hexagonal La2O3 (space group P-3m1), O 1s core level, reference: IrO2, in space group 136 by r²SCAN => E_B measured from E_VBM 527.22 eV, core-level shift (CLS) -2.78 eV, initial-state shift -3.99 eV, final-state contribution to the core-level shift 1.21 eV
CH4CsN3 (space group Pnma), N 1s core level, reference: TiN, in space group 225 by r²SCAN => E_B measured from E_VBM 397.03 eV, core-level shift (CLS) -0.14 eV, initial-state shift -2.41 eV, final-state contribution to the core-level shift 2.26 eV
Ag2In2SeS3 (space group C2), Se 3d5/2 core level by HSE06 => E_B measured from E_VBM 52.70 eV
InO (space group I4/mmm), In 3d5/2 core level by HSE06 => E_B measured from E_VBM 440.76 eV
Mg4Nb2O9 (space group P-3c1), Mg 2p core level, reference: magnesium, in space group 194 by r²SCAN => E_B measured from E_VBM 47.65 eV, core-level shift (CLS) -1.85 eV, initial-state shift -4.00 eV, final-state contribution to the core-level shift 2.15 eV
ZrS2I2 (space group C2/m), I 3d5/2 core level by HSE06 => E_B measured from E_VBM 614.89 eV